{"compound": "Al7Pt3", "space_group": "Im-3m", "method": "r2SCAN", "energy above hull [meV/atom]": 61, "cohesive energy [eV/atom]": 5.03, "states at Fermi level [per eV per atom]": 0.27, "unenhanced Sommerfeld coefficient [mJ/(mol K²)]": 6.3, "density [g/cm³]": 7.71, "formation energy with spin-orbit coupling [eV/atom]": -0.807}
{"compound": "NbV2Pt", "space_group": "P42/mmc", "method": "r2SCAN", "energy above hull [meV/atom]": 45, "cohesive energy [eV/atom]": 5.80, "states at Fermi level [per eV per atom]": 0.87, "unenhanced Sommerfeld coefficient [mJ/(mol K²)]": 8.20, "density [g/cm³]": 10.63, "formation energy with spin-orbit coupling [eV/atom]": -0.444}
{"compound": "Al4RuOs", "space_group": "Pmc21", "method": "PBEsol+DMFT", "electronic heat capacity coefficient γ [mJ/(mol K²)]": 7.512}
{"compound": "MnFeTiP3O12", "space_group": "R3c", "method": "r²SCAN+U", "isochoric heat capacity (50 K) [J/(mol K)]": 41, "isochoric heat capacity (100 K) [J/(mol K)]": 117, "isochoric heat capacity (200 K) [J/(mol K)]": 229, "isochoric heat capacity (298 K) [J/(mol K)]": 295, "isochoric heat capacity (600 K) [J/(mol K)]": 389, "isochoric heat capacity (1000 K) [J/(mol K)]": 425}
{"compound": "Hf7P4", "space_group": "C2/m", "method": "r2SCAN", "energy above hull [meV/atom]": 9, "cohesive energy [eV/atom]": 6.44, "states at Fermi level [per eV per atom]": 0.43, "unenhanced Sommerfeld coefficient [mJ/(mol K²)]": 11.2, "density [g/cm³]": 11.63, "formation energy with spin-orbit coupling [eV/atom]": -1.164}
{"compound": "Sc2Pt4GaAl", "space_group": "P-3m1", "method": "r2SCAN", "energy above hull [meV/atom]": 15, "cohesive energy [eV/atom]": 5.83, "states at Fermi level [per eV per atom]": 0.62, "unenhanced Sommerfeld coefficient [mJ/(mol K²)]": 11.68, "density [g/cm³]": 11.8, "formation energy with spin-orbit coupling [eV/atom]": -1.155}
{"compound": "Ir4BaSi4", "space_group": "I4/m", "method": "r2SCAN", "energy above hull [meV/atom]": 30, "cohesive energy [eV/atom]": 6.29, "states at Fermi level [per eV per atom]": 0.37, "unenhanced Sommerfeld coefficient [mJ/(mol K²)]": 7.74, "density [g/cm³]": 10.66, "formation energy with spin-orbit coupling [eV/atom]": -0.808}
{"compound": "Al13Mg16", "space_group": "Cm", "method": "r2SCAN", "energy above hull [meV/atom]": 5, "cohesive energy [eV/atom]": 2.57, "states at Fermi level [per eV per atom]": 0.34, "unenhanced Sommerfeld coefficient [mJ/(mol K²)]": 22.9, "density [g/cm³]": 2.17}
{"compound": "Ag2CaSb2", "space_group": "Cmcm", "method": "r2SCAN", "energy above hull [meV/atom]": 64, "cohesive energy [eV/atom]": 3.00, "states at Fermi level [per eV per atom]": 0.37, "unenhanced Sommerfeld coefficient [mJ/(mol K²)]": 4.35, "density [g/cm³]": 6.82, "formation energy with spin-orbit coupling [eV/atom]": -0.424}
{"compound": "SnNiRh2(1 1 0) surface", "space_group": "Fm-3m", "system": "6.5 Å film", "method": "PBEsol+DMFT", "electronic heat capacity coefficient γ [mJ/(mol K²)]": 24.408}
{"compound": "Ca6Sb3O2", "space_group": "I4/mmm", "method": "r²SCAN+rVV10", "energy above hull [meV/atom]": 85, "cohesive energy [eV/atom]": 4.40, "states at Fermi level [per eV per atom]": 0.43, "unenhanced Sommerfeld coefficient [mJ/(mol K²)]": 11.1, "density [g/cm³]": 3.86, "formation energy with spin-orbit coupling [eV/atom]": -1.913}
{"compound": "Cd2SO6H2", "space_group": "C2/c", "method": "r2SCAN", "vibrational entropy (50 K) [J/(mol K)]": 25, "vibrational entropy (100 K) [J/(mol K)]": 70, "vibrational entropy (200 K) [J/(mol K)]": 147, "vibrational entropy (298 K) [J/(mol K)]": 210, "vibrational entropy (600 K) [J/(mol K)]": 352, "vibrational entropy (1000 K) [J/(mol K)]": 473}
{"compound": "Ga2ZrMg", "space_group": "P4/mmm", "method": "PET-OMAD-S (machine-learned potential)", "lowest optical phonon at the zone centre (negative if imaginary) [cm⁻¹]": 126.3, "mean linear thermal expansion coefficient at 300 K [10⁻⁶/K]": 24.98, "thermal expansion coefficient across the c axis at 300 K [10⁻⁶/K]": -14.93, "thermal expansion coefficient along the c axis at 300 K [10⁻⁶/K]": 104.8, "mean Grüneisen parameter at 300 K": 2.557, "heat capacity at constant pressure at 300 K [J/(mol K)]": 99.48}
{"compound": "Pd3ZrMg2", "space_group": "P-3m1", "method": "r2SCAN", "energy above hull [meV/atom]": 8, "cohesive energy [eV/atom]": 4.27, "states at Fermi level [per eV per atom]": 0.56, "unenhanced Sommerfeld coefficient [mJ/(mol K²)]": 7.98, "density [g/cm³]": 7.53}
{"compound": "Pt5V3", "space_group": "P4/mmm", "method": "r2SCAN", "energy above hull [meV/atom]": 37, "cohesive energy [eV/atom]": 5.90, "states at Fermi level [per eV per atom]": 0.69, "unenhanced Sommerfeld coefficient [mJ/(mol K²)]": 13.12, "density [g/cm³]": 16.27, "formation energy with spin-orbit coupling [eV/atom]": -0.581}
{"compound": "Ca3Au2Bi", "space_group": "P-3m1", "method": "r2SCAN", "energy above hull [meV/atom]": 57, "cohesive energy [eV/atom]": 3.44, "states at Fermi level [per eV per atom]": 0.27, "unenhanced Sommerfeld coefficient [mJ/(mol K²)]": 3.78, "density [g/cm³]": 7.61, "formation energy with spin-orbit coupling [eV/atom]": -0.863}
{"compound": "LaCmPo6", "space_group": "Amm2", "method": "r²SCAN+rVV10", "energy above hull [meV/atom]": 2, "cohesive energy [eV/atom]": 3.82, "states at Fermi level [per eV per atom]": 0.24, "unenhanced Sommerfeld coefficient [×10⁻⁴ k_B/K per atom]": 0.69, "density [g/cm³]": 9.82, "net moment [μB per formula unit]": 0.00}
{"compound": "Ta3SiC", "space_group": "Pnma", "system": "double counting: fixed, bands: r2scan, kelvin: 600", "method": "r²SCAN+DMFT at 600 K with a fixed double counting", "magnetic ions' share of the states at the poorer edge of the gap by DMFT, taken as 0 if there is no gap or a wide band sets it [%]": 0.00, "electronic heat capacity coefficient by DMFT [mJ/(mol K²)]": 3.70}
{"compound": "AlAu4Ag2Sr2", "space_group": "I4/mmm", "method": "r2SCAN", "energy above hull [meV/atom]": 94, "cohesive energy [eV/atom]": 3.46, "states at Fermi level [per eV per atom]": 0.31, "unenhanced Sommerfeld coefficient [mJ/(mol K²)]": 6.66, "density [g/cm³]": 9.93, "formation energy with spin-orbit coupling [eV/atom]": -0.496}
{"compound": "Ga6V10C", "space_group": "P-31m", "method": "r2SCAN", "energy above hull [meV/atom]": 7, "cohesive energy [eV/atom]": 4.55, "states at Fermi level [per eV per atom]": 0.63, "unenhanced Sommerfeld coefficient [mJ/(mol K²)]": 25.2, "density [g/cm³]": 6.91}
{"compound": "Nb2TaN3", "space_group": "P4/mmm", "method": "PBEsol+DMFT", "electronic heat capacity coefficient γ [mJ/(mol K²)]": 11.652}
{"compound": "V2Ta2CN3", "space_group": "Pmm2", "method": "PBEsol+DMFT", "electronic heat capacity coefficient γ [mJ/(mol K²)]": 9.792}
{"compound": "In2NiCa2", "space_group": "C2/m", "method": "r2SCAN", "energy above hull [meV/atom]": 61, "cohesive energy [eV/atom]": 3.13, "states at Fermi level [per eV per atom]": 0.60, "unenhanced Sommerfeld coefficient [mJ/(mol K²)]": 7.10, "density [g/cm³]": 4.87}
{"compound": "Ga3CoSc3Si2", "space_group": "P-62m", "method": "r2SCAN", "energy above hull [meV/atom]": 23, "cohesive energy [eV/atom]": 4.53, "states at Fermi level [per eV per atom]": 0.26, "unenhanced Sommerfeld coefficient [mJ/(mol K²)]": 5.40, "density [g/cm³]": 5.24}
{"compound": "In4PdRh3", "space_group": "R-3m", "method": "r2SCAN", "energy above hull [meV/atom]": 24, "cohesive energy [eV/atom]": 4.26, "states at Fermi level [per eV per atom]": 0.74, "unenhanced Sommerfeld coefficient [mJ/(mol K²)]": 13.84, "density [g/cm³]": 10.87}
{"compound": "VSe2", "space_group": "R-3m", "system": "on the lattice of TaSe2", "method": "PBEsol+DMFT", "electronic heat capacity coefficient γ [mJ/(mol K²)]": 19.422}
{"compound": "CsCl-type CsI", "space_group": "Pm-3m", "system": "at 0.5 GPa", "method": "PET-OMAD-S (machine-learned potential)", "mean linear thermal expansion coefficient at 300 K [10⁻⁶/K]": 33.91, "mean Grüneisen parameter at 300 K": 1.598, "heat capacity at constant pressure at 300 K [J/(mol K)]": 52.02, "entropy at 298.15 K [J/(mol K)]": 120.24, "lab value": "CsI (B2, Pm-3m) at ambient pressure: heat capacity = 52.6 J/(mol K) (298.15 K), standard entropy = 123.1 J/(mol K) (298.15 K); CsI (Pm-3m) at ambient pressure: Grüneisen parameter = 1.94; CsI (cubic, Pm-3m) at ambient pressure: linear thermal expansion coefficient = 50 10⁻⁶/K (single crystal)"}
{"compound": "AgAlSiTe4", "space_group": "I-4", "method": "r²SCAN+rVV10", "vibrational entropy (50 K) [J/(mol K)]": 52.5, "vibrational entropy (100 K) [J/(mol K)]": 119.7, "vibrational entropy (200 K) [J/(mol K)]": 214.2, "vibrational entropy (298 K) [J/(mol K)]": 277.9, "vibrational entropy (600 K) [J/(mol K)]": 395.5, "vibrational entropy (1000 K) [J/(mol K)]": 483.7}
{"compound": "Ag3RhSc4", "space_group": "P4/mmm", "method": "PBEsol+DMFT", "electronic heat capacity coefficient γ [mJ/(mol K²)]": 15.112}
{"compound": "Bi2Zr5", "space_group": "C2/c", "method": "r2SCAN", "energy above hull [meV/atom]": 93, "cohesive energy [eV/atom]": 4.99, "states at Fermi level [per eV per atom]": 0.89, "unenhanced Sommerfeld coefficient [mJ/(mol K²)]": 14.70, "density [g/cm³]": 8.81, "formation energy with spin-orbit coupling [eV/atom]": -0.239}
{"compound": "Al4InZn3Ba2", "space_group": "P-4m2", "method": "r2SCAN", "energy above hull [meV/atom]": 46, "cohesive energy [eV/atom]": 2.81, "states at Fermi level [per eV per atom]": 0.38, "unenhanced Sommerfeld coefficient [mJ/(mol K²)]": 8.9, "density [g/cm³]": 4.94}
{"compound": "AgPd6Mn2", "space_group": "C2/m", "method": "r2SCAN", "energy above hull [meV/atom]": 26, "cohesive energy [eV/atom]": 4.07, "states at Fermi level [per eV per atom]": 0.40, "unenhanced Sommerfeld coefficient [mJ/(mol K²)]": 8.46, "density [g/cm³]": 10.42}